First-principles data

LaMn2PN (space group Cmcm) by r²SCAN => μ_0M (r2SCAN) 0.00 T